DFT results

When the tungsten aluminum germanide WAlGe (I4mm, no. 107) is calculated with DFT (r2SCAN), the shortest W–Ge distance is 2.66 Å and the shortest Al–Ge distance is 2.72 Å.
We ran DFT (r2SCAN) on antiperovskite Lu3AlC and found that its formation energy per atom is -0.58 eV atom⁻¹.
We ran r²SCAN with HSE06's shift on amorphous Si56Mg44 oxynitride with 21% N (remark: a learned potential made the glass) and found that its computed band gap energy by the Tauc method is 5.511 eV and its index of refraction at 633 nm is 1.680.
We ran DFT (r2SCAN) on the barium platinum phosphide Ba4Pt5P5 (Cmcm, no. 63) and found that its volume is 22.1 Å³ per atom.
We ran r²SCAN+rVV10 on the rubidium palladium selenide Rb2PdSe2 (Immm, no. 71) and found that its compression modulus is 33 GPa.
We ran hybrid DFT (HSE06) on the lithium magnesium nickel fluoride Li2MgNiF6 (R3, no. 146) and found that its magnitude of the largest Ni magnetic moment within atomic spheres is 1.76 μB.
When intermetallic Ca2AgZn3Sn4 (P-4m2, no. 115) is calculated with DFT (r2SCAN), the number of electrons in occupied 4d states per Ag atom is 9.8, the centre of gravity of the occupied Ag 4d states with respect to the Fermi energy is -5.22 eV, the number of electrons in occupied 3d states per Zn atom is 10, the centre of gravity of the occupied Zn 3d states with respect to the Fermi energy is -7.82 eV, the number of electrons in occupied 5s states per Sn atom is 1.7 and the centre of gravity of the occupied Sn 5s states with respect to the Fermi energy is -7.53 eV.
When the manganese phosphide Mn3P4 (C2/m, no. 12) is calculated with DFT (r2SCAN), the elastic constant C11 is 288 GPa, the elastic constant C12 is 33.3 GPa, the elastic constant C13 is 33.8 GPa, the elastic constant C22 is 133 GPa, the elastic constant C23 is 48.0 GPa and the elastic constant C33 is 227 GPa.
We ran DFT (r2SCAN) on intermetallic Mg3Au13 (P4mm, no. 99) and found that its mean imaginary dielectric constant ε₂ due to interband transitions at wavelengths of 800 to 2500 nm is 50.
When the lanthanum iridium arsenide LaIr2As2 (P4/nmm, no. 129) is calculated with DFT (r2SCAN), the one-dimensional r.m.s. amplitude of vibration of lanthanum atoms at 298 K is 0.073 Å, the one-dimensional r.m.s. amplitude of vibration of iridium atoms at 298 K is 0.072 Å and the one-dimensional r.m.s. amplitude of vibration of arsenic atoms at 298 K is 0.069 Å.
We ran r²SCAN+U on a (0 1 0)-oriented surface of iron oxide Fe11O12 (P-1, no. 2) (O-terminated, with Fe4O3 beneath) and found that its outward relaxation of surface O atoms relative to the slab center is 0.08 Å.
We ran DFT (r2SCAN) on Os2PO5 (I4_1/amd, no. 141) and found that its lattice parameter along the a axis is 5.426 Å, its unit-cell edge length c is 12.77 Å, its mass per unit volume is 8.682 g/cm³, its average nearest-neighbour interatomic distance is 1.742 Å and its mean bond length at the Os site for 6-fold coordination is 2.107 Å.
When Ni3SbI3 (Pm, no. 6) is calculated with DFT (r2SCAN), the average DOS within approximately ±0.2 eV of the Fermi level is 0.954 states/eV per atom.
We ran DFT (r2SCAN) on HfTi3Ni2 (Cmcm) and found that its main component Vzz of the EFG tensor at Hf is 25.3 ×10²¹ V/m², its EFG asymmetry parameter η at the Hf site is 0.96, its modulus of the hafnium nuclear quadrupole coupling e²Qq/h is 2062 MHz, its max. NQR freq. (Hf) is 398 MHz, its main component Vzz of the EFG tensor at Ni is 3.10 ×10²¹ V/m² and its EFG asymmetry parameter η at the Ni site is 0.76.
We ran DFT (r2SCAN) on ScMg8 (I4/mmm) and found that its spectral width of the indefinite-permittivity range is 0.00 eV and its mean imaginary dielectric constant ε₂ due to interband transitions at wavelengths of 800 to 2500 nm is 68.
When the nickel gold tin antimonide Ni3AuSn2Sb (Cm, no. 8) ((001) biaxial strain, ε = +1%) is calculated with DFT (r2SCAN), the computed E_gap is 0.00 eV.